EAM (force field) predicts that orthorhombic Ni3Al (trinickel aluminide) (Pmmn) has a volume of the conventional unit cell of 87.68 Å³ and a number of formula units Z of 2.

DFT-r2SCAN gives Ti2AuAg (Pmm2) a volume of the conventional unit cell of 68.02 Å³ and a number of formula units Z of 1.

SOGGA predicts that tetragonal GeSiSn2 (P-4m2) has a volume of the conventional unit cell of 109.5 Å³ and a number of formula units Z of 1.

DFT-r2SCAN gives RaPbSi (Pmn21) a volume of the conventional unit cell (24 atoms) of 886.3 Å³.

DFT-PBE gives rhombohedral Al8Cu9Y2 (R-3m) a volume of the conventional unit cell (hexagonal axes) of 861.3 Å³ and a number of formula units Z of 3.

DFT-HSE06 predicts that trigonal CHf2 (P-3m1) has a volume of the conventional unit cell (3 atoms) of 49.69 Å³.

DFT-PBE gives cubic BeRh (Pm-3m) a volume of the conventional unit cell (2 atoms) of 21.48 Å³.

HISS+SOC predicts that tetragonal CoPPd (P4/nmm) has a volume of the conventional unit cell of 71.89 Å³, a number of atoms in the cell of 6 and a volume per atom of 11.98 Å³.

r2SCAN+rVV10 gives C10H8BCl2N2 (P-1) a volume of the conventional unit cell of 495.0 Å³ and a number of formula units Z of 2.

r2SCAN+U predicts that monoclinic BaF12Rb2V3 (C2/m) has a volume of the conventional unit cell (Z = 2) of 588.2 Å³.

AM05 gives Zr2MoAu (P4/mmm) a volume of the conventional unit cell (4 atoms) of 74.33 Å³ and a volume per atom of 18.58 Å³.

DFT-PBE gives tetragonal Co3Ga16Ho4 (P4/mmm) a volume of the conventional unit cell of 401.6 Å³ and a number of atoms in the cell of 23.

DFT-r2SCAN gives B2 MnNi (Pm-3m) (remark: not the ground state) a volume of the conventional unit cell of 24.50 Å³, a number of atoms in the cell of 2 and a volume per atom of 12.25 Å³.

rSCAN gives cubic Ag3Zn (Pm-3m) a volume of the conventional unit cell (Z = 1) of 65.88 Å³.

PET-MAD-S 1.6 (machine-learned potential) predicts that NbTiSe4 (Cmmm) has a volume of the conventional unit cell of 279.9 Å³ and a number of formula units Z of 2.

HISS gives monoclinic Be2CdSe3 (Cc) a volume of the conventional unit cell of 484.5 Å³, a number of atoms in the cell of 24 and a volume per atom of 20.19 Å³.

HSEsol predicts that rhombohedral Hf2O6SrZn (R3) has a volume of the conventional unit cell (hexagonal axes) of 373.2 Å³ and a number of formula units Z of 3.

DFT-PBEsol gives rhombohedral AcKSe2 (R-3m) a volume of the conventional unit cell (hexagonal axes) of 401.8 Å³ and a number of formula units Z of 3.

DFT-HSE06 gives Y3PdAg2 (P-3m1) a volume of the conventional unit cell (6 atoms) of 139.7 Å³.

DFT-r2SCAN gives BaY2NiO5 (P4/mbm) a volume of the conventional unit cell (18 atoms) of 236.3 Å³ and a volume per atom of 13.13 Å³.

DFT-PBE predicts that triclinic AlMnO3 (P-1) has a volume of the conventional unit cell of 96.80 Å³ and a number of atoms in the cell of 10.

DFT-PBEsol predicts that B4Al3Sb4As3 (Imm2) has a volume of the conventional unit cell (Z = 2) of 559.7 Å³ and a volume per atom of 19.99 Å³.

GFN1-xTB (tight binding) gives tetragonal ordered Sn0.5Ge0.5C7 (P-42m) a volume of the conventional unit cell (16 atoms) of 116.9 Å³ and a volume per atom of 7.305 Å³.

DFT-PBEsol predicts that trigonal CdSe3Zn2 (P3m1) has a volume of the conventional unit cell (Z = 1) of 145.1 Å³.